With r2SCAN meta-GGA, we obtain for the Sc-Mg-Zr compound ScMgZr2 (P4/mmm, No. 123) a ρλ along the worst axis of 38.8 ×10⁻¹⁶ Ω m².
Calculations on the Y-Sc-Zn compound YSc3Zn4 (P4/mmm, No. 123) with r2SCAN meta-GGA yield a volume-normalized absorption cross section of a small nanosphere in water (400–700 nm) of 17 μm²/μm³ and a volume-normalized absorption cross section of a small nanosphere in water (700–1350 nm) of 6.5 μm²/μm³.